Simulation summary

CoPtAl2 in P1 by GGA-PBEsol → volume of the unit cell (16 atoms) 211.2 Å³